First-principles data

- indium phosphide (110)–Ru₂Si interface: r²SCAN with HSE06 band edges (remark: this method failed a lab check: a barrier's change between two contacts on one III–V crystal; this method failed a lab check: a barrier's change between two nitrides or other such compounds on Si or Ge) electron barrier height 0.185 eV, hole barrier height 1.15 eV
- zinc oxide (0001)–zirconium digermanide interface: r²SCAN with HSE06 band edges (remark: this method failed its lab check) electron barrier height -1.05 eV, hole barrier height 3.55 eV
- hexagonal cobalt (0001) deposited on boron arsenide (111)B: r²SCAN+rVV10 with HSE06 band edges (remark: this method failed a lab check: a barrier's change between two metals on one substrate) electron barrier height 1.09 eV, hole barrier height 0.666 eV
- AlGaSb₂ (001)–platinum interface: r²SCAN with HSE06 band edges (remark: this method failed a lab check: a barrier's change between two contacts on one III–V crystal; this method failed a lab check: a barrier's change between two nitrides or other such compounds on Si or Ge) electron barrier height 0.59 eV